Simulation summary

At the r²SCAN level, PbRb₂P₄O₁₂ (No. 82) shows an electrons per atom (filled shells, Rb 4p) of 6.0, a band centre from the valence band top (filled shells, Rb 4p) of -8.45 eV, an electrons per atom (filled shells, Pb 6s) of 1.9, a band centre from the valence band top (filled shells, Pb 6s) of -4.52 eV, an electrons per atom (filled shells, Pb 6p) of 0.8 and a band centre from the valence band top (filled shells, Pb 6p) of -4.01 eV.
According to r²SCAN, ordered In₀.₈₇₅Al₀.₁₂₅As (No. 216) has a density of 5.35 g/cm³, an energy above competing phases of 10 meV/atom and a cohesive energy of 3.12 eV/atom.
At the r2SCAN+U+rVV10 level, RbSrTiCl6 (Cc) shows a volume of 26.3 Å³/atom.
At the GGA-PBEsol level, GaNb₄C₂As (No. 187) shows a density of states within about 0.2 eV of the Fermi level of 0.349 states/eV per atom.
According to r²SCAN, Sr₄Ba₃O₇ (No. 71) has a formation energy of -2.85 eV/atom.
According to r2SCAN shifted to the HSE06 gap, K2PbAs2O7 (R32) has a refractive index at long wavelengths of 1.73, an electronic permittivity of 3.01, a refractive index at 589 nm of 1.77, a birefringence at long wavelengths of 0.021, a birefringence at 589 nm of 0.019 and a Abbe number of 31.
According to r2SCAN+rVV10, MnTmCsTe₃ (No. 63) has a band centre from the valence band top (filled shells, Te 5s) of -10.40 eV, an electrons per atom (filled shells, Te 5p) of 4.8 and a band centre from the valence band top (filled shells, Te 5p) of -1.85 eV.
At the r²SCAN level, Hf₂AcN₃ (No. 164) shows a width of the hyperbolic range of photon energy of 0.00 eV, a chroma C* of 53, a lightness L* of 77, a redness a* of 3, a yellowness b* of 53 and a least plasma energy over polarisations of 4.28 eV.